First-principles data

Crystal	Space group	Case	Method	Remark	Result
SrSc2F8	C2/m, No. 12	antisite Sr on the Sc sublattice (SrSc)	r2SCAN with HSE06 band edges	further charges may be stable	transition level ε(0/−) measured from the VBM 2.21 eV; transition level ε(0/−) measured down from the CBM 5.90 eV
MoTeO6	R-3, No. 148	O-site F (FO)	HSE06 hybrid DFT	-	transition level ε(+/−) measured from the VBM 2.62 eV; transition level ε(+/−) measured down from the CBM 0.25 eV